First-principles data

## Au8TaSc in P4/m
hybrid DFT (HSE06) results
remark: doubtful
TaAu4–ScAu4 mixing energy (I4/m endmembers as reference): -30.06 meV/atom